DFT results

| compound | space group | system | theory | remark | result |
|---|---|---|---|---|---|
| SrMg2F6 | P-31m | (10-11) slab, t_film = 13.6 Å | HSE06 | - | surface ionization energy 9.62 eV |
| ScIn3O6 | R-3 | - | r2SCANh | - | calculated least direct gap 3.60 eV; calculated band gap with spin-orbit coupling 3.37 eV; density 6.34 g/cm³; energy above competing phases 50 meV/atom |
| SnSO4 | Pnma | - | r2SCAN | - | net magnetic moment 0.00 μB/atom |
| Li9Mg2GeO3 | P-3m1 | - | r2SCAN | - | density of states within about 0.4 eV of the Fermi level 0.145 states/eV per atom |
| Mg2AsPO7 | Cm | hole transport | r2SCAN + SOC | - | highest power factor over relaxation time (300 K) 8.7 ×10¹⁰ W/(m K² s); highest power factor over relaxation time (600 K) 13 ×10¹⁰ W/(m K² s); highest power factor over relaxation time (900 K) 15 ×10¹⁰ W/(m K² s) |
| MgZn2O3 | Cc | hole transport | r2SCAN + SOC | - | highest power factor over relaxation time (300 K) 23 ×10¹⁰ W/(m K² s); highest power factor over relaxation time (600 K) 50 ×10¹⁰ W/(m K² s); highest power factor over relaxation time (900 K) 63 ×10¹⁰ W/(m K² s) |
| amorphous Al50Si50 oxynitride with 9% N | - | - | r2SCAN | a learned potential made the glass | static dielectric constant 6.626 |
| BaGe2F6 | C2/c | - | r2SCAN | - | hole mass (at 9° from the normal to the bc plane) 2.0 m_e; hole mass (along b) 4.0 m_e; hole mass (at 9° from c) 9.5 m_e |
| Ti3Mn2Co | P4/mmm | - | r2SCAN | - | resistivity times mean free path along worst axis 20.4 ×10⁻¹⁶ Ω m²; spin polarisation of current -25 % |
| Ni4Ag2Si7 | C2/m | - | r2SCAN | - | elastic constant (C44) 84.9 GPa; elastic constant (C55) 76.6 GPa; elastic constant (C66) 52.7 GPa; elastic constant (C15) -10.9 GPa; elastic constant (C25) -21.4 GPa; elastic constant (C35) 18.1 GPa |
| Y4AlSe2 | Cmcm | - | r2SCAN+rVV10 | - | volume 26.2 Å³/atom |
| YPSe2S2 | P-1 | - | r2SCAN+rVV10 | - | energy above hull 5 meV/atom; cohesive energy 4.35 eV/atom; density 3.80 g/cm³ |
| Sc6CoAl2 | P-62m | - | r2SCAN | - | width of hyperbolic range 0.00 eV; mean interband ε2 from 800 to 2500 nm 30 |
| Sr2Rh4Sn3Sb | P-4m2 | - | r2SCAN | - | plasma frequency 3.49 eV; rms Fermi velocity 4.54 ×10⁵ m/s; resistivity times mean free path 19.8 ×10⁻¹⁶ Ω m²; lowest plasma frequency 2.13 eV; highest plasma frequency 4.01 eV; resistivity times mean free path along best axis 15.0 ×10⁻¹⁶ Ω m² |
| MgFePdPt | F-43m | - | HSE06 | - | calculated band gap 0.00 eV |
| SnCdSeTe | Pm | lattice parameters set to SnGeSeTe values | HSE06 | - | lowest optical phonon at the zone centre (negative if imaginary) 25.07 cm⁻¹ |
| HfZrZn2In | Amm2 | - | r2SCAN | - | states at Fermi level with spin-orbit coupling 0.41 per eV per atom |
| Ti2SnO6 | P42/mnm | - | r2SCAN | - | formation energy -2.81 eV/atom |
| half-Heusler YPdBi | F-43m | (111) surface, ending in Y over Pd | r2SCAN | - | work function 3.19 eV |
| ScNpTiO6 | P42nm | - | r2SCAN | - | magnetisation 0.21 T |
| As2O5 | P212121 | - | r2SCAN | - | nearest neighbours (As–O) 1.68 Å |
| Mo2Ni | I4/mmm | - | r2SCAN | - | interband ε2 (0.5 eV) 66; interband ε2 (0.75 eV) 57; interband ε2 (1 eV) 59; interband ε2 (1.25 eV) 55; interband ε2 (1.5 eV) 43; interband ε2 (2 eV) 34 |
| Sr2Ag6Al3 | R-3c | - | r2SCAN | - | mean Bader basin volume (Sr) 19.4 Å³; mean Bader basin volume (Ag) 25.7 Å³; mean Bader basin volume (Al) 13.3 Å³ |
| CrRuAs2 | Pmn21 | - | r2SCAN | - | log moment slope with log volume 0.97; hydrostatic bulk modulus 138 GPa |
| NiCuZn2 | Fm-3m | - | r2SCAN | - | plasma frequency 8.17 eV; rms Fermi velocity 9.11 ×10⁵ m/s; resistivity times mean free path 6.76 ×10⁻¹⁶ Ω m² |
| NaIn2GaI4 | P2/m | - | PET-MAD-S 1.6 (machine-learned potential) | - | bulk modulus 16 GPa |
| amorphous Sc40O60 (at.%) | - | C at an interstitial site | HSE06 | this method missed its lab check; a learned potential made the glass | standard deviation over sites of the vertical level above valence band (charge -4 to -3) 0.28 eV |
| Pt5Al3 | Pbam | - | r2SCAN | - | calculated band gap 0.00 eV |
| Cs4Mg3H10 | Cmce | Zn on Mg's site, site 4a at 0 0 0, in equilibrium with the phases into which the crystal would decompose | r2SCAN with HSE06 band edges | - | formation energy with Fermi level at valence band top (charge +2) -2.31 eV; formation energy with Fermi level at valence band top (charge 0) 1.30 eV; formation energy with Fermi level at valence band top (charge -1) 5.81 eV; formation energy with Fermi level at valence band top (charge -2) 10.65 eV |
| C11b Hf2Cu | - | Hf 4f photoelectron line, reference: hafnium, in space group 194 | r2SCAN | - | binding energy from the Fermi level 14.13 eV; binding energy shift -0.07 eV; initial state part of the shift -0.15 eV; screening part of the shift 0.08 eV |
| monolayer MoSe2 on Mg(10-10) | - | - | r2SCAN+rVV10 with HSE06 band edges | this method failed a lab check: a barrier's change between two contacts, against spectra | electron barrier 0.494 eV; hole barrier 1.312 eV |
| Cr5Os | P4/mmm | - | r2SCAN | - | states at the Fermi level 0.50 per eV per atom |